Calculated properties

## AuSbTe (P3m1)
r2SCAN+rVV10 results
E_hull: 35 meV per atom
cohesive energy per atom: 3.12 eV atom⁻¹
total density of states (TDOS) at E_F: 0.37 per eV per atom
bare linear specific-heat coefficient γ_b: 2.64 mJ/(mol K²)
ρ: 9.79 g cm⁻³
DFT+SOC formation energy: -0.083 eV atom⁻¹

## chromium tantalum sulfide (CrTa4S8) (P63/mmc)
r2SCAN meta-GGA results
E_hull: 0.0 meV per atom
cohesive energy per atom: 5.80 eV atom⁻¹
total density of states (TDOS) at E_F: 0.22 per eV per atom
bare linear specific-heat coefficient γ_b: 6.8 mJ/(mol K²)
ρ: 7.37 g cm⁻³
DFT+SOC formation energy: -1.260 eV atom⁻¹

## silver iron oxide (AgFeO3) (R-3)
r2SCAN+U results
E_hull: 131 meV per atom
total density of states (TDOS) at E_F: 0.14 per eV per atom
bare linear specific-heat coefficient γ_b: 1.70 mJ/(mol K²)
ρ: 6.23 g cm⁻³

## Mo4GaSiC2 (P-6m2)
r2SCAN meta-GGA results
E_hull: 120 meV per atom
cohesive energy per atom: 5.78 eV atom⁻¹
total density of states (TDOS) at E_F: 0.51 per eV per atom
bare linear specific-heat coefficient γ_b: 9.68 mJ/(mol K²)
ρ: 8.04 g cm⁻³

## barium zinc germanide (BaZnGe) (P63/mmc)
r2SCAN meta-GGA results
E_hull: 0.0 meV per atom
cohesive energy per atom: 3.06 eV atom⁻¹
total density of states (TDOS) at E_F: 0.20 per eV per atom
bare linear specific-heat coefficient γ_b: 1.44 mJ/(mol K²)
ρ: 5.53 g cm⁻³

## Hf-Pt-In compound Hf2Pt2In (P4/mbm)
r2SCAN meta-GGA results
E_hull: 13 meV per atom
cohesive energy per atom: 6.32 eV atom⁻¹
total density of states (TDOS) at E_F: 0.40 per eV per atom
bare linear specific-heat coefficient γ_b: 4.65 mJ/(mol K²)
ρ: 14.96 g cm⁻³
DFT+SOC formation energy: -1.013 eV atom⁻¹

## Nb2Ni3Cu (P63/mmc)
r2SCAN meta-GGA results
E_hull: 69 meV per atom
cohesive energy per atom: 5.25 eV atom⁻¹
total density of states (TDOS) at E_F: 0.73 per eV per atom
bare linear specific-heat coefficient γ_b: 10.38 mJ/(mol K²)
ρ: 9.07 g cm⁻³

## titanium manganese antimonide (Ti10MnSb5) (I422)
r2SCAN meta-GGA results
E_hull: 0.0 meV per atom
cohesive energy per atom: 4.46 eV atom⁻¹
total density of states (TDOS) at E_F: 0.73 per eV per atom
bare linear specific-heat coefficient γ_b: 27.4 mJ/(mol K²)
ρ: 6.55 g cm⁻³
DFT+SOC formation energy: -0.530 eV atom⁻¹

## strontium gallium nitride (Sr6Ga2N) (P21/c)
r2SCAN meta-GGA results
E_hull: 14 meV per atom
cohesive energy per atom: 2.80 eV atom⁻¹
total density of states (TDOS) at E_F: 0.17 per eV per atom
bare linear specific-heat coefficient γ_b: 3.60 mJ/(mol K²)
ρ: 3.68 g cm⁻³

## CaCu2P4 (Fddd)
r2SCAN meta-GGA results
E_hull: 35 meV per atom
cohesive energy per atom: 3.84 eV atom⁻¹
total density of states (TDOS) at E_F: 0.13 per eV per atom
bare linear specific-heat coefficient γ_b: 2.17 mJ/(mol K²)
ρ: 3.95 g cm⁻³

## magnesium palladium platinum silicide (Mg4PdPtSi2) (P-6m2)
r2SCAN meta-GGA results
E_hull: 21 meV per atom
cohesive energy per atom: 3.80 eV atom⁻¹
total density of states (TDOS) at E_F: 0.25 per eV per atom
bare linear specific-heat coefficient γ_b: 4.64 mJ/(mol K²)
ρ: 5.57 g cm⁻³
DFT+SOC formation energy: -0.548 eV atom⁻¹

## strontium aluminum phosphide (Sr4AlP4) (P42/nmc)
r2SCAN+rVV10 results
E_hull: 90 meV per atom
cohesive energy per atom: 4.03 eV atom⁻¹
total density of states (TDOS) at E_F: 0.68 per eV per atom
bare linear specific-heat coefficient γ_b: 14.49 mJ/(mol K²)
ρ: 3.41 g cm⁻³

## magnesium nickel antimonide (MgNi7Sb2) (I4/mmm)
r2SCAN meta-GGA results
E_hull: 164 meV per atom
cohesive energy per atom: 3.96 eV atom⁻¹
total density of states (TDOS) at E_F: 0.73 per eV per atom
bare linear specific-heat coefficient γ_b: 17.3 mJ/(mol K²)
ρ: 8.05 g cm⁻³
DFT+SOC formation energy: -0.016 eV atom⁻¹

## Y3Mg2Au3Zn (Amm2)
r2SCAN meta-GGA results
E_hull: 0.0 meV per atom
cohesive energy per atom: 3.80 eV atom⁻¹
total density of states (TDOS) at E_F: 0.68 per eV per atom
bare linear specific-heat coefficient γ_b: 14.49 mJ/(mol K²)
ρ: 8.19 g cm⁻³
DFT+SOC formation energy: -0.776 eV atom⁻¹

## Sc-Hf-Zr-Al compound ScHfZrAl (Pmmm)
r2SCAN meta-GGA results
E_hull: 63 meV per atom
cohesive energy per atom: 5.15 eV atom⁻¹
total density of states (TDOS) at E_F: 0.89 per eV per atom
bare linear specific-heat coefficient γ_b: 8.40 mJ/(mol K²)
ρ: 6.86 g cm⁻³
DFT+SOC formation energy: -0.237 eV atom⁻¹

## Hf-Ta-Ir compound HfTa2Ir9 (P4/mmm)
r2SCAN meta-GGA results
E_hull: 0.0 meV per atom
cohesive energy per atom: 8.00 eV atom⁻¹
total density of states (TDOS) at E_F: 0.40 per eV per atom
bare linear specific-heat coefficient γ_b: 11.3 mJ/(mol K²)
ρ: 20.98 g cm⁻³
DFT+SOC formation energy: -0.792 eV atom⁻¹